Simulation summary

Crystal, Space group, Functional, Result
Rh₉Lu₂B₆, P6/mmm, r²SCAN, unit cell volume (Z = 1) 226.3 Å³
In₄ZnAs₄S, R3m, GGA-PBEsol, "unit cell volume (hexagonal axes, 30 atoms) 797.1 Å³"
Zn₂HgBeS₄, R3m, HSE, unit cell volume (hexagonal axes) 476.2 Å³; number of formula units Z 3; volume per atom 19.84 Å³
chalcopyrite magnesium silicon nitride, -, GGA-PBEsol, unit cell volume 170.0 Å³; number of atoms in the cell 16
Sn₃Cu₆In₂Sr₄Ge₅, Fmm2, r²SCAN, unit cell volume 1688 Å³; number of atoms in the cell 80; volume per atom 21.10 Å³
MnPt2Ni9, P4/mmm, GGA-PBEsol, unit cell volume 136.7 Å³; number of formula units Z 1
CaNaBO₃, C2/c, r²SCAN, unit cell volume 292.8 Å³; number of atoms in the cell 24
PbTlOF, P4/nmm, r2SCAN+rVV10, unit cell volume (8 atoms) 165.2 Å³
VPd2Au, P4/mmm, HISS+SOC, unit cell volume 60.35 Å³; number of formula units Z 1
Co₂SbAsO₂, P2₁, PET-MAD-S 1.6 (machine-learned potential), unit cell volume 150.0 Å³; number of atoms in the cell 12
InIr₂Sr₂Si, P4mm, r²SCAN, unit cell volume (Z = 1) 146.2 Å³
HgLiAgSiTe₄, I-4, Hartree-Fock+SOC, unit cell volume (16 atoms) 548.2 Å³; volume per atom 34.26 Å³
zinc-blende ZnS, -, PET-OMAD-S (machine-learned potential), unit cell volume 153.8 Å³; number of formula units Z 4
Al₂PAs, P-4m2, PET-MAD-S 1.6 (machine-learned potential), unit cell volume 86.77 Å³; number of formula units Z 1
NbW₂, Cmmm, HSE, unit cell volume (Z = 4) 196.2 Å³
GaAl3PSb2As, Pm, GGA-PBE, unit cell volume 207.7 Å³; number of atoms in the cell 8
TiCdBaSe₄, P4/nbm, r2SCAN+SOC, unit cell volume (Z = 2) 449.3 Å³
Na2CdGeSe4, I-42m, optB88-vdW, unit cell volume 391.1 Å³; number of atoms in the cell 16; volume per atom 24.44 Å³
Zn₂SO₄, P2/c, rev-vdW-DF2, unit cell volume 197.4 Å³; number of formula units Z 2
CsRbLi2TiSe4, P2, GGA-PBEsol, unit cell volume (9 atoms) 257.3 Å³
Rh₃Si₂, C2/m, MACE-MPA-0 (machine-learned potential), unit cell volume 141.1 Å³; number of atoms in the cell 10
Y₂Mg₃, P4/mmm, r²SCAN, unit cell volume 266.8 Å³; number of atoms in the cell 10
Co₃Fe, Pm-3m, GGA-PBE, unit cell volume (Z = 1) 44.48 Å³; volume per atom 11.12 Å³
InSnTaO6, P321, r²SCAN, unit cell volume 328.6 Å³; number of atoms in the cell 27; volume per atom 12.17 Å³
Sr3Fe2O5Cl2, I4/mmm, r2SCAN+U, unit cell volume 373.7 Å³; number of formula units Z 2
scheelite-type PWO, -, GGA-PBE, unit cell volume (Z = 4) 376.8 Å³
PZO (PbZrO₃), Amm2, GGA-PBE, unit cell volume (Z = 2) 150.0 Å³; volume per atom 15.00 Å³
Y2TaN3O, Immm, HISS, unit cell volume (Z = 2) 186.9 Å³
Ca₄Ge₅Si₂, P2/m, r²SCAN, unit cell volume (Z = 1) 245.4 Å³
NaF3, R-3m, GGA-PBEsol, unit cell volume (hexagonal axes) 185.9 Å³; number of atoms in the cell 12
VSi, Cmmm, GGA-PBE, unit cell volume (Z = 2) 52.00 Å³
Heusler AlMnRh₂, -, r²SCAN, unit cell volume (16 atoms) 217.4 Å³; volume per atom 13.59 Å³